Simulation summary

Within r2SCAN+rVV10, I4/mcm Ni2B(101) on I-42d AgGaS2(110) is found to have a shortest distance across of 2.18 Å and an interface dipole of -0.144 eV.

Fm-3m HfC(100) on P213 RuSi(100) was studied in r2SCAN+rVV10, where its shortest distance across equals 2.01 Å and its interface dipole equals -0.412 eV.

Within r2SCAN+rVV10, Rb₂Se₃ (110) [Cmc2₁]/GaAs (111)A [F-43m], lattice match 3 is found to have a shortest distance across of 2.39 Å and an interface dipole of -0.959 eV.

Co₂Al₉ (101) [P2₁/c]/KCuO₂ (110) [Cmcm] was studied in r2SCAN+rVV10, where its shortest distance across equals 1.71 Å and its interface dipole equals 1.50 eV.

R-3m Ti5Al2C3(0001) on I4/mmm Ba2HfS4(001) was studied in r2SCAN+rVV10, where its shortest distance across equals 2.41 Å and its interface dipole equals 2.96 eV.

Within r2SCAN+rVV10, Co₂Si (100) [Pnma]/BaNiF₆ (10-10) [R-3m] is found to have a shortest distance across of 1.73 Å and an interface dipole of -2.77 eV.

Within r2SCAN+rVV10, Fm-3m Co(111) on C2/m In2Ge2O7(010) is found to have a shortest distance across of 2.11 Å and an interface dipole of 0.32 eV.

Within r2SCAN+rVV10, Ir (111) [Fm-3m]/Ag₂SiO₃ (001) [P2₁2₁2₁] is found to have a shortest distance across of 2.04 Å and an interface dipole of 0.613 eV.

Within r2SCAN+rVV10, P63/mmc Ru(0001) on F-43m BeSe(111)A is found to have a shortest distance across of 2.28 Å and an interface dipole of 1.50 eV.

Within r2SCAN+rVV10, YPd₃ (110) [Pm-3m]/HfO₂ (110) [Pca2₁] is found to have a shortest distance across of 2.20 Å and an interface dipole of 0.35 eV.

Within r2SCAN+rVV10, Ta₂Se (001) [P4/nmm]/CuBr (110) [F-43m] is found to have a shortest distance across of 2.51 Å and an interface dipole of -0.73 eV.

Within r2SCAN+rVV10, Fm-3m HfO2(110) on P3221 SiO2(10-10) is found to have a shortest distance across of 1.61 Å.

Nd (0001) [P6₃/mmc]/CaO (100) [Fm-3m] was studied in r2SCAN+rVV10, where its shortest distance across equals 2.53 Å and its interface dipole equals 2.46 eV.

Ni₃Sn₄ (100) [C2/m]/AlN (10-10) [P6₃mc] was studied in r2SCAN+rVV10, where its shortest distance across equals 1.89 Å.

Pm-3m LaSn3(100) on Pnma GeS(001) was studied in r2SCAN+rVV10, where its shortest distance across equals 2.77 Å and its interface dipole equals -0.85 eV.

WN (10-10) [P-6m2]/GaSb (100) [F-43m] was studied in r2SCAN+rVV10, where its shortest distance across equals 2.07 Å and its interface dipole equals 0.420 eV.

Within r2SCAN+rVV10, Ti₃AlC (100) [Pm-3m]/Ga₂O₃ (100) [C2/m] is found to have a shortest distance across of 2.11 Å and an interface dipole of 0.41 eV.

Within r2SCAN+rVV10, TaC (100) [Fm-3m]/Cs₂TeBr₆ (100) [Fm-3m] is found to have a shortest distance across of 2.63 Å and an interface dipole of -0.19 eV.

Within r2SCAN+rVV10, Fd-3m LaNi2(110) on Pnma Ca2Ge(011) is found to have a shortest distance across of 2.35 Å and an interface dipole of -0.06 eV.

ZrSiSe (001) [P4/nmm]/Bi₄Ge₃O₁₂ (100) [I-43d] was studied in r2SCAN+rVV10, where its shortest distance across equals 2.00 Å and its interface dipole equals 0.334 eV.

Within r2SCAN+rVV10, La (110) [Fm-3m]/NdRhO₃ (100) [Pnma] is found to have a shortest distance across of 2.23 Å and an interface dipole of -1.87 eV.

Within r2SCAN+rVV10, BaNbO₃ (100) [Pm-3m]/AgIn₅Se₈ (001) [P-42m] is found to have a shortest distance across of 3.20 Å and an interface dipole of -2.40 eV.

Within r2SCAN+rVV10, Mo₃Si (110) [Pm-3n]/AlAs (110) [F-43m] is found to have a shortest distance across of 2.54 Å and an interface dipole of -0.697 eV.

Zr₂Ni (101) [I4/mcm]/LiTaO₃ (11-20) [R3c] was studied in r2SCAN+rVV10, where its shortest distance across equals 1.93 Å and its interface dipole equals 0.05 eV.